Computed values

formula  space group  system  functional  result
GaxAl1−xSb (x = 0.378)  F-43m  randomly mixed alloy  HSE  conduction band edge near k = (0.39, 0.39, 0.39) relative to the VBM 1.61 eV; conduction band edge near k = (0.89, 0, 0) relative to the VBM 1.62 eV
SnS1−xTex (x = 0.25)  Pnma  randomly mixed alloy  HSE  conduction band edge near k = (0, 0.49, 0.12) relative to the VBM 1.42 eV; conduction band edge near k = (0, 0.3, 0.24) relative to the VBM 1.46 eV; conduction band edge near k = (0, 0.36, 0.13) relative to the VBM 1.67 eV
(ZnxMg1−x)2PN3 (x = 0.1)  Cmc2_1  randomly mixed alloy  HSE  conduction band edge near k = (1, 0.27, 0.29) relative to the VBM 5.38 eV
GaSb1−xPx (x = 0.111)  F-43m  randomly mixed alloy  HSE  bandgap E_g (VBM → CB at L) 1.09 eV; conduction band edge near k = (0.35, 0.35, 0.35) relative to the VBM 1.26 eV; conduction band edge near k = (0.85, 0, 0) relative to the VBM 1.39 eV